{"formula": "barium aluminum arsenide Ba4AlAs4", "sg": "P42/nmc", "xc": "r²SCAN+rVV10", "E_hull [meV per atom]": 72, "E_coh per atom [eV/atom]": 3.99, "DOS at E_F [per eV per atom]": 0.90, "band value of the electronic specific heat coefficient [mJ/(mol K²)]": 19.08, "crystal density [g cm⁻³]": 4.83}